DFT-HSE06 gives CaSnF$_{4}$ (P4/mmm, #123) a unit cell volume (6 atoms) of 90.78 Å³.
DFT-r2SCAN predicts that Y$_{3}$Al$_{4}$C$_{5}$ (P3m1, #156) has a unit cell volume (12 atoms) of 170.9 Å³.
DFT (LDA) predicts that NaBaP$_{3}$O$_{9}$ (P2$_{1}$2$_{1}$2$_{1}$, #19) has a unit cell volume (Z = 4) of 744.8 Å³.
DFT-r2SCAN gives Rb$_{3}$AgO$_{3}$ (P$\bar{1}$, #2) a unit cell volume (14 atoms) of 289.8 Å³.
r2SCAN+rVV10 gives CsAs$_{4}$O$_{6}$Cl (R$\bar{3}$m, #166) a unit cell volume (hexagonal axes, Z = 3) of 783.0 Å³.
DFT-PBEsol gives TaNi$_{2}$Si$_{2}$ (I4/mmm, #139) a unit cell volume of 125.9 Å³ and a number of atoms in the cell of 10.
DFT-r2SCAN gives TaMo (Fd$\bar{3}$m, #227) a unit cell volume (16 atoms) of 266.5 Å³ and a volume per atom of 16.65 Å³.
DFT-PBEsol predicts that Ga$_{3}$AlSbAs$_{3}$ (P3m1, #156) has a unit cell volume of 193.5 Å³ and a number of atoms in the cell of 8.
DFT-r2SCAN predicts that BaMgSn2Se6 (P21/c) has a unit cell volume (40 atoms) of 1264 Å³ and a volume per atom of 31.59 Å³.
r2SCAN+rVV10 gives AuCd$_{3}$ (P$\bar{3}$c1, #165) a unit cell volume (24 atoms) of 488.9 Å³.
r2SCAN+U predicts that LiTl$_{3}$Cr$_{2}$Cl$_{9}$ (P$\bar{3}$m1, #164) has a unit cell volume (15 atoms) of 359.1 Å³.
MS2 gives chromium tetraphosphide (C2/c, #15) a unit cell volume of 309.6 Å³, a number of formula units Z of 4 and a volume per atom of 15.48 Å³.
DFT-r2SCAN predicts that Ti$_{6}$Ga$_{2}$As (P$\bar{6}$2m, #189) has a unit cell volume of 146.9 Å³ and a number of formula units Z of 1.
DFT-r2SCAN gives Nd$_{2}$Cd$_{3}$Zn$_{3}$Ge$_{3}$ (P$\bar{6}$2m, #189) a unit cell volume (Z = 1) of 225.5 Å³.
PBE+D3(BJ) gives Ta2PdS6 (C2/m) a unit cell volume of 335.9 Å³, a number of atoms in the cell of 18 and a volume per atom of 18.66 Å³.
DFT (LDA) gives Nb$_{3}$W$_{2}$Mo (Amm2, #38) a unit cell volume (Z = 2) of 194.4 Å³ and a volume per atom of 16.20 Å³.
DFT-r2SCAN gives BaCd2AuZn (I4mm) a unit cell volume (Z = 2) of 252.0 Å³.
r2SCAN+D3(BJ) predicts that Zr$_{3}$PtS$_{4}$Se$_{4}$ (P3m1, #156) has a unit cell volume (Z = 1) of 278.1 Å³.
DFT-HSE06 predicts that Hf$_{2}$Ni$_{2}$AlSb (I$\bar{4}$2d, #122) has a unit cell volume (Z = 4) of 427.9 Å³.
MACE-MPA-0 (machine-learned potential) predicts that BaSc$_{2}$ZrO$_{6}$ (P2$_{1}$/c, #14) has a unit cell volume of 316.1 Å³, a number of atoms in the cell of 20 and a volume per atom of 15.80 Å³.
DFT (LDA) gives Rb$_{3}$Ti$_{3}$O(PO$_{4}$)$_{3}$(P$_{2}$O$_{7}$) (Pca2$_{1}$, #29) a unit cell volume of 1658 Å³ and a number of formula units Z of 4.
DFT-r2SCAN predicts that TiIr$_{4}$Al (F$\bar{4}$3m, #216) has a unit cell volume of 379.7 Å³, a number of formula units Z of 4 and a volume per atom of 15.82 Å³.
PET-OMAD-S (machine-learned potential) gives Hf4AuC2P (P-6m2) a unit cell volume (8 atoms) of 123.4 Å³.
DFT-r2SCAN gives CdHg$_{2}$SeTe$_{2}$ (P3m1, #156) a unit cell volume (Z = 1) of 200.5 Å³.
PET-OMat-S (machine-learned potential) predicts that Ba$_{2}$Sr$_{8}$Mg (C2/m, #12) has a unit cell volume of 1159 Å³ and a number of atoms in the cell of 22.
rVV10 predicts that HfV$_{3}$S$_{3}$Se$_{5}$ (Pm, #6) has a unit cell volume of 253.0 Å³, a number of atoms in the cell of 12 and a volume per atom of 21.08 Å³.
DFT-PBE predicts that NbTiGeSi3 (C2) has a unit cell volume of 178.8 Å³ and a number of atoms in the cell of 12.
rev-vdW-DF2 gives GeTaCSn (P3m1) a unit cell volume (4 atoms) of 78.01 Å³ and a volume per atom of 19.50 Å³.
DFT-r2SCAN gives Ag$_{2}$Au$_{9}$Zn (P4/mmm, #123) a unit cell volume (12 atoms) of 205.9 Å³ and a volume per atom of 17.16 Å³.
DFT-PBEsol predicts that Zr$_{3}$VCN$_{3}$ (P4/mmm, #123) (remark: not the ground state) has a unit cell volume (8 atoms) of 90.52 Å³ and a volume per atom of 11.31 Å³.
DFT-r2SCAN predicts that Ti$_{2}$Zn$_{2}$In (I4/mmm, #139) has a unit cell volume (10 atoms) of 166.3 Å³.
revPBE predicts that Ge3SSeTe (Imm2) has a unit cell volume (Z = 2) of 305.9 Å³ and a volume per atom of 25.49 Å³.